Calculated properties

CaCuScSeS₂ (Cmcm) was studied in HSE06 + spin-orbit coupling, where its intrinsic Seebeck coefficient at 900 K with DOS scattering equals -242 uV/K.
HfFe₄Ni₁₅ (P4/mmm) was studied in r2SCAN, where its second-order elastic constant C11 equals 299 GPa, its second-order elastic constant C12 equals 159 GPa, its second-order elastic constant C13 equals 166 GPa, its second-order elastic constant C33 equals 291 GPa, its second-order elastic constant C44 equals 140 GPa and its second-order elastic constant C66 equals 135 GPa.
Within r2SCAN+rVV10, BaSnO₃ (100) on a tetragonal BaTiO₃ (100) substrate is found to have a work of separation of 2.77 J/m^2, a shortest distance across the interface of 1.98 Å and an interface dipole Δ of -3.12 eV.
Within PET-OMat-S (machine-learned potential), SrIrGe3 (I4mm) is found to have a lowest zone-centre optic mode frequency (negative when imaginary) of 88.59 1/cm.
I4/mmm BaO2(001) on R-3m KSmS2(10-14) was studied in r2SCAN+rVV10, where its work of separation equals 0.50 J/m^2, its shortest distance across the interface equals 2.39 Å and its interface dipole Δ equals -0.63 eV.
AlPGeS (P3m1) was studied in vdW-DF3-opt1, where its lowest zone-centre optic mode frequency (negative when imaginary) equals 78.22 1/cm.
Within r2SCAN shifted to the HSE06 gap, NaCuPS₄ (I4/mcm) is found to have a static refractive index n(0) of 2.55, a high-frequency dielectric constant of 6.53, a n(589 nm) of 1.00, a long-wavelength birefringence of 0.686, a 589 nm birefringence of 0.157 and a direct optical absorption onset E_onset at 1 μm⁻¹ of 1.77 eV.
The (010) surface of Sc2Mo3Si4 (Pnma) (ending in Si over Sc) was studied in r2SCAN, where its azimuthally averaged tensile surface stress equals 2.7 N/m.